Calculated properties

formula & space group & method & lowest optical phonon at the zone centre (negative if imaginary) [cm⁻¹] \\
\hline
GaCoMg & I4mm, no. 107 & DFT (r2SCAN) & 179.6 \\